triclinic CuEr2Ge4O12 (space group P-1, no. 2) by r²SCAN → minimum germanium–oxygen bond distance d_min 1.73 Å, minimum copper–oxygen bond distance d_min 1.95 Å, minimum erbium–oxygen bond distance d_min 2.22 Å
orthorhombic Ag3OF2 (space group Pnma, no. 62) by r²SCAN → minimum silver–oxygen bond distance d_min 2.17 Å, minimum silver–fluorine bond distance d_min 2.29 Å
narsarsukite (TiNa2Si4O11) by r²SCAN → minimum silicon–oxygen bond distance d_min 1.59 Å, minimum titanium–oxygen bond distance d_min 1.90 Å, minimum sodium–oxygen bond distance d_min 2.36 Å
tetragonal Zn3Ag2 (space group I4/mmm, no. 139) by r²SCAN → nearest-neighbour Zn–Zn distance 2.63 Å, minimum silver–zinc bond distance d_min 2.74 Å
Sr3AgSn3 (space group C2/m) by r²SCAN → minimum silver–tin bond distance d_min 2.86 Å, nearest-neighbour Sn–Sn distance 2.92 Å, minimum strontium–tin bond distance d_min 3.41 Å
monoclinic CoCl2·2H2O (space group C2/m, no. 12) by r2SCAN+U+rVV10 → minimum oxygen–hydrogen bond distance d_min 0.97 Å, minimum cobalt–oxygen bond distance d_min 2.03 Å, minimum hydrogen–chlorine bond distance d_min 2.19 Å
monoclinic PuRbP2S7 (space group P21/c, no. 14) by r²SCAN → minimum phosphorus–sulfur bond distance d_min 2.01 Å, minimum plutonium–sulfur bond distance d_min 2.88 Å, minimum rubidium–sulfur bond distance d_min 3.38 Å
tetragonal NpTl4O5 (space group I4/m, no. 87) by r2SCAN+U → minimum neptunium–oxygen bond distance d_min 2.03 Å, minimum thallium–oxygen bond distance d_min 2.53 Å
monoclinic Ni3NbMg2Sb3 (space group Cc, no. 9) by r²SCAN → minimum niobium–nickel bond distance d_min 2.48 Å, minimum nickel–antimony bond distance d_min 2.57 Å, minimum magnesium–nickel bond distance d_min 2.62 Å
FeCo2NiN (space group P4/mmm) by r²SCAN → minimum cobalt–nitrogen bond distance d_min 1.84 Å, minimum iron–nitrogen bond distance d_min 1.90 Å, minimum iron–nickel bond distance d_min 2.61 Å
Ni5Rh6Zn (space group Immm) by r²SCAN → minimum nickel–rhodium bond distance d_min 2.54 Å, nearest-neighbour Ni–Ni distance 2.58 Å, minimum rhodium–zinc bond distance d_min 2.62 Å
monoclinic YLi5O4 (space group P2/m, no. 10) by r²SCAN → minimum lithium–oxygen bond distance d_min 1.85 Å, minimum yttrium–oxygen bond distance d_min 2.24 Å
monoclinic Zr5ScP6 (space group C2/m, no. 12) by r²SCAN → minimum scandium–phosphorus bond distance d_min 2.63 Å, minimum zirconium–phosphorus bond distance d_min 2.64 Å
orthorhombic Cu3Pd2La3 (space group Cmcm, no. 63) by r²SCAN → nearest-neighbour Cu–Cu distance 2.42 Å, minimum palladium–copper bond distance d_min 2.57 Å, minimum lanthanum–palladium bond distance d_min 3.03 Å
cubic Ru4SrP12 (space group Im-3, no. 204) by r²SCAN → nearest-neighbour P–P distance 2.27 Å, minimum ruthenium–phosphorus bond distance d_min 2.37 Å, minimum strontium–phosphorus bond distance d_min 3.13 Å
TlAcI4 (space group C2/m) by r2SCAN+rVV10 → minimum actinium–iodine bond distance d_min 3.22 Å, minimum thallium–iodine bond distance d_min 3.47 Å
tetragonal Al8Co4Y (space group I4/mmm, no. 139) by r²SCAN → minimum cobalt–aluminum bond distance d_min 2.49 Å, nearest-neighbour Co–Co distance 2.49 Å, minimum yttrium–aluminum bond distance d_min 2.94 Å
monoclinic Ga6PdCa2 (space group C2/m, no. 12) by r²SCAN → minimum palladium–gallium bond distance d_min 2.56 Å, nearest-neighbour Ga–Ga distance 2.62 Å, minimum calcium–gallium bond distance d_min 3.05 Å
Rh2GeSb (space group P21/m) by r²SCAN → minimum rhodium–germanium bond distance d_min 2.46 Å, minimum rhodium–antimony bond distance d_min 2.60 Å
Sc6TcTl2 (space group P-62m) by r²SCAN → minimum scandium–technetium bond distance d_min 2.67 Å, minimum scandium–thallium bond distance d_min 3.08 Å
monoclinic KGeBS4 (space group P21, no. 4) by r²SCAN → minimum boron–sulfur bond distance d_min 1.89 Å, minimum germanium–sulfur bond distance d_min 2.20 Å, minimum potassium–sulfur bond distance d_min 3.20 Å
tetragonal PuNaCl4 (space group P4/mmm, no. 123) by r2SCAN+U → minimum plutonium–chlorine bond distance d_min 2.88 Å, minimum sodium–chlorine bond distance d_min 2.96 Å
Li3SmAs2 (space group P-3m1) by r²SCAN → minimum lithium–arsenic bond distance d_min 2.56 Å, nearest-neighbour Li–Li distance 2.65 Å, minimum samarium–arsenic bond distance d_min 3.02 Å
monoclinic PS2 (space group C2, no. 5) by r2SCAN+rVV10 → nearest-neighbour S–S distance 2.07 Å, minimum phosphorus–sulfur bond distance d_min 2.13 Å
Y2MnAlC (space group P4/mmm) by r²SCAN → minimum manganese–carbon bond distance d_min 1.98 Å, minimum yttrium–carbon bond distance d_min 2.47 Å, minimum yttrium–aluminum bond distance d_min 3.17 Å
trigonal EuAt2 (space group P-3m1, no. 164) by r2SCAN+rVV10 → minimum europium–astatine bond distance d_min 3.33 Å
orthorhombic InPd14Ni (space group Amm2, no. 38) by r²SCAN → minimum nickel–palladium bond distance d_min 2.71 Å, nearest-neighbour Pd–Pd distance 2.73 Å, minimum palladium–indium bond distance d_min 2.74 Å
monoclinic Sn4Mg2Ca3 (space group C2/m, no. 12) by r²SCAN → minimum magnesium–tin bond distance d_min 2.84 Å, minimum calcium–tin bond distance d_min 3.17 Å
orthorhombic ScLa5 (space group Cmmm, no. 65) by r²SCAN → minimum lanthanum–scandium bond distance d_min 3.67 Å, nearest-neighbour La–La distance 3.68 Å
tetragonal Ni14FeTi (space group P4/mmm, no. 123) by r²SCAN → nearest-neighbour Ni–Ni distance 2.46 Å, minimum iron–nickel bond distance d_min 2.49 Å, minimum titanium–nickel bond distance d_min 2.49 Å
triclinic C20H20I2N8 (space group P-1, no. 2) by r2SCAN+rVV10 → minimum hydrogen–nitrogen bond distance d_min 1.02 Å, minimum carbon–hydrogen bond distance d_min 1.09 Å, nearest-neighbour C–C distance 1.22 Å, minimum carbon–nitrogen bond distance d_min 1.32 Å, minimum carbon–iodine bond distance d_min 2.01 Å
monoclinic NaLi2NiCO7P (space group P21, no. 4) by r2SCAN+U → minimum carbon–oxygen bond distance d_min 1.28 Å, minimum phosphorus–oxygen bond distance d_min 1.53 Å, minimum lithium–oxygen bond distance d_min 1.93 Å, minimum nickel–oxygen bond distance d_min 2.02 Å, minimum sodium–oxygen bond distance d_min 2.30 Å